DFT results

Task: estimate the HSE06+D3 result for chalcopyrite In$_{0.5}$Al$_{0.5}$As.
Answer: ΔH$_f$ -0.42 eV per atom

Q: What does r²SCAN give for Fe$_{2}$ErSi$_{2}$ (I4/mmm) (+1% (001) biaxial strain) (remark: doubtful: the cell isn't fully relaxed)?
A: The density of electronic states g(E) within roughly 0.2 eV on either side of the Fermi level is 0.847 states/eV per atom, the spin polarisation near the Fermi level is -58.10 %, the maximum site-projected spin moment is 2.862 μB, the strain energy is 1.541 meV/atom and the average in-plane stress (σ$_{xx}$ + σ$_{yy}$)/2 (tensile > 0) is 3.128 GPa.

Task: estimate the SOGGA11-X result for Cd2SnSeS3 (P1) (remark: doubtful: it includes the strain energy of another functional's geometry).
Answer: excess enthalpy over a mechanical mixture of I-4 Cd$_2$SnSe$_4$ and I-4 Cd$_2$SnS$_4$ 1.843 meV/atom

Q: What does r²SCAN give for a Ba$_3$Cu$_2$Ag$_4$(010) slab (C2/m) (outermost layer Ba$_3$Cu$_2$Ag$_4$, subsurface Ba$_3$Cu$_2$Ag$_4$)?
A: The change in distance of the outermost Ba atoms from the slab midplane on relaxation is -0.14 Å and the change in distance of the outermost Cu atoms from the slab midplane on relaxation is -0.18 Å.

Q: What does r²SCAN give for Ru$_6$Ga$_5$Ge (Cmmm)?
A: The bulk resistivity times mean free path along the axis where the product is largest is 8.34 ×10⁻¹⁶ Ω m².

Task: estimate the r²SCAN result for Ba$_2$ZnSc(BO$_3$)$_3$ (P-1) (remark: without LO-TO splitting).
Answer: ω$_{max}$(Γ) 1343 cm-1

Task: estimate the r²SCAN result for RhAu$_2$Zn$_4$ (I4/mmm).
Answer: unscreened Drude plasma frequency ħω_p 7.12 eV, lowest bare plasma energy over all polarisations 6.81 eV, energy of the lowest plasmon mode 12.23 eV, localized surface plasmon resonance quality factor −ε$_1$/ε$_2$ at 633 nm 1.9, solar absorptance at zero transmittance 22 % and luminous transmittance T$_{lum}$ for a 10 nm thin film 44 %

Task: estimate the HSE06 with spin–orbit coupling result for electron carriers in CaMg$_2$SbAs (P3m1).
Answer: S (900 K, doping 1e+18 cm⁻³) -674 μV K⁻¹, S (900 K, doping 1e+19 cm⁻³) -476 μV K⁻¹, S (900 K, doping 1e+20 cm⁻³) -280 μV K⁻¹ and S (900 K, doping 1e+21 cm⁻³) -104 μV K⁻¹

Task: estimate the r²SCAN with spin–orbit coupling result for Rb$_3$Tl$_3$CrCl$_8$ (C2/m).
Answer: μ$_{orb}$ of Cr (spins ∥ [101]) -0.035 μB

Q: What does r²SCAN+rVV10 give for Cu3NbTe2Se2 (Cmm2)?
A: The Pugh ratio (K/G) is 1.55, the longitudinal acoustic velocity is 3.52 km/s, the shear-wave speed c$_s$ is 2.07 km/s, the mean acoustic wave velocity is 2.30 km/s, the Debye temperature T$_D$ is 237 K and the κ$_{ph}$,min is 0.51 W/m·K.

Q: What does r²SCAN give for Ag$_4$CdGe$_2$S$_7$ (Cc)?
A: The k²_max (thickness-shear mode) is 5.8 %, the maximum e$_{31}$,f of a clamped film is 0.48 C m⁻² and the maximum piezoelectric energy-harvesting figure of merit (FOM) is 2.5 GPa.

Q: What does r²SCAN give for Ni$_5$SnB (P4/mmm)?
A: The PDOS(E$_F$) of nickel 3d orbitals per eV per atom of Ni is 0.78, the PDOS(E$_F$) of tin 5s orbitals per eV per atom of Sn is 0.092, the PDOS(E$_F$) of tin 5p orbitals per eV per atom of Sn is 0.14 and the PDOS(E$_F$) of boron 2p orbitals per eV per atom of B is 0.23.

Task: estimate the r²SCAN result for Pt$_6$Cu$_5$In (P2/m).
Answer: bulk resistivity times mean free path along the axis where the product is largest 10.8 ×10⁻¹⁶ Ω m²

Task: estimate the r²SCAN+rVV10 result for WP$_2$(010) grown on LuPd(110).
Answer: work of interfacial separation 2.24 J m⁻², closest atomic contact across the interface 2.36 Å and contact potential difference 1.41 eV

Q: What does r²SCAN with HSE06 band edges give for a barium vacancy defect in Ba$_3$(AsO$_4$)$_2$ (R-3m) (growth environment most conducive to this defect, lattice site 6c (0, 0, 0.21))?
A: The formation energy (charge +1, Fermi level at VBM) is 2.66 eV, the formation energy (charge -1, Fermi level at VBM) is 3.94 eV and the formation energy (charge -2, Fermi level at VBM) is 5.62 eV.

Task: estimate the HSE06 result for NaLiRuF$_6$ (C2/c).
Answer: calculated band gap 2.54 eV

Q: What does r²SCAN with HSE06 band edges give for a hydrogen interstitial in Mg$_4$Nb$_2$O$_9$ (P-3c1) (at the chemical potential limit most favorable to the defect)?
A: The formation energy for E$_F$ in the middle of the band gap is 0.56 eV.

Q: What does r²SCAN give for HfNb$_5$InSb (Pmm2)?
A: The volume per atom is 19.0 Å^3/atom.

Q: What does r²SCAN+rVV10 with HSE06 band edges give for Fm-3m SrO(100) on F-43m AlAs(100)?
A: The hole barrier from the film into the substrate is -2.69 eV and the electron barrier from the substrate into the film is 0.106 eV.

Q: What does r²SCAN give for Zr$_2$Pd$_3$Pt$_4$ (C2/m)?
A: The mean ε2 over 800–2500 nm (interband only, no Drude term) is 40.

Q: What does r²SCAN with spin–orbit coupling give for holes in V2O5 (P21/c) (remark: The holes are so heavy that they may hop rather than move in bands, which the calculation assumes)?
A: The S (600 K, doping 1e+18 cm⁻³) is 845 μV K⁻¹, the S (600 K, doping 1e+19 cm⁻³) is 647 μV K⁻¹, the S (600 K, doping 1e+20 cm⁻³) is 448 μV K⁻¹ and the S (600 K, doping 1e+21 cm⁻³) is 250 μV K⁻¹.

Task: estimate the HSE06 result for NiB$_2$O$_4$ (C2/c).
Answer: calculated band gap 5.32 eV

Task: estimate the r²SCAN result for PtCu$_8$Au$_2$ (Immm).
Answer: N(E$_F$) including spin-orbit coupling 0.31 per eV per atom

Q: What does r²SCAN+rVV10 give for C$_5$H$_4$AgF$_3$N$_2$O$_3$S (C2/c)?
A: The pressure coefficient of the band gap dE_g/dP is 34.9 meV/GPa, the calculated ∂E$_g$/∂(ln V) is -0.50 eV, the calculated slope of the minimum direct gap vs. ln(V/V$_0$) is -0.50 eV and the incompressibility K is 14.2 GPa.

Task: estimate the r²SCAN+rVV10 result for α-HfNI.
Answer: formation energy relative to the convex hull 0.0 meV/atom, E$_{coh}$ 5.99 eV per atom, density 7.45 g cm⁻³ and formation energy with SOC -1.670 eV per atom

Task: estimate the optB88-vdW result for Ag9Li (Pmmm).
Answer: density of electronic states g(E) within roughly 0.2 eV on either side of the Fermi level 0.261 states/eV per atom

Task: estimate the r²SCAN result for SrMg$_2$P$_2$ (I4/mmm).
Answer: ΔH$_f$ -1.01 eV per atom

Q: What does HSE06 with spin–orbit coupling give for holes in ZnRh2O4 (Fd-3m)?
A: The S (900 K, doping 1e+18 cm⁻³) is 883 μV K⁻¹, the S (900 K, doping 1e+19 cm⁻³) is 685 μV K⁻¹, the S (900 K, doping 1e+20 cm⁻³) is 487 μV K⁻¹ and the S (900 K, doping 1e+21 cm⁻³) is 289 μV K⁻¹.

Task: estimate the r²SCAN with HSE06 band edges result for an aluminum atom occupying a silicon lattice site in SrAg$_2$SiS$_4$ (I222) (at the chemical potential limit most favorable to the defect).
Answer: formation energy (charge 0, Fermi level at VBM) 0.04 eV and formation energy (charge -1, Fermi level at VBM) 0.07 eV

Q: What does HSE06 with spin–orbit coupling give for free holes in YSi$_3$N$_5$ (P2$_1$2$_1$2$_1$)?
A: The S (300 K, doping 1e+18 cm⁻³) is 717 μV K⁻¹, the S (300 K, doping 1e+19 cm⁻³) is 519 μV K⁻¹, the S (300 K, doping 1e+20 cm⁻³) is 321 μV K⁻¹ and the S (300 K, doping 1e+21 cm⁻³) is 129 μV K⁻¹.

Task: estimate the HSE06 result for LuTiSbO6 (P312).
Answer: calculated E$_g$^dir 4.76 eV, density 6.69 g cm⁻³ and E$_{compound}$ − E$_{competing}$ phases 22 meV/atom

Task: estimate the r²SCAN result for a Ca$_2$TlIn(111) slab (Fm-3m).
Answer: work function 3.23 eV